WIr2Co (Amm2) / PBEsol / polycrystalline longitudinal sound velocity: 5.545 km/s / aggregate shear-wave velocity V_S: 3.082 km/s / θ_D^el: 430.1 K
cubic AgTaO3 / PET-OMat-S (machine-learned potential) / polycrystalline longitudinal sound velocity: 5.971 km/s / aggregate shear-wave velocity V_S: 3.069 km/s / θ_D^el: 437.8 K
YLuNb2O8 (C2) / PBEsol / polycrystalline longitudinal sound velocity: 6.086 km/s / aggregate shear-wave velocity V_S: 3.176 km/s / θ_D^el: 463.6 K
Zn2PdPt3Si4 (C2) / PBEsol / polycrystalline longitudinal sound velocity: 4.855 km/s / aggregate shear-wave velocity V_S: 2.438 km/s / θ_D^el: 324.0 K
Zr6AuZn (Pm-3) / PET-OMat-S (machine-learned potential) / polycrystalline longitudinal sound velocity: 4.641 km/s / aggregate shear-wave velocity V_S: 2.546 km/s / θ_D^el: 306.3 K
Na3LuO3 (Pm-3m) / PET-OMAD-S (machine-learned potential) / polycrystalline longitudinal sound velocity: 5.879 km/s / aggregate shear-wave velocity V_S: 3.632 km/s / θ_D^el: 496.4 K
MnPtSn (F-43m), with the lattice vectors of UPtSn / MACE-MPA-0 (machine-learned potential) / polycrystalline longitudinal sound velocity: 2.920 km/s / aggregate shear-wave velocity V_S: 1.800 km/s / θ_D^el: 202.7 K
Co2CuAl (P4/mmm), with the lattice vectors of Ru2CuAl / PBEsol / polycrystalline longitudinal sound velocity: 4.542 km/s / aggregate shear-wave velocity V_S: 2.481 km/s / θ_D^el: 352.5 K